DFT results

formula	space group	theory	result
full-Heusler MnNi2Al	-	vdW-DF-C09	unit cell volume (16 atoms) 187.7 Å³
alpha-Sn	Fd-3m	PBE	unit cell volume (8 atoms) 292.9 Å³
copper hydroxide fluoride	P21/c, #14	r²SCAN	unit cell volume (Z = 4) 156.5 Å³
Ti2SnGeO8	Immm, #71	rigid-ion Morse (force field)	unit cell volume (24 atoms) 253.8 Å³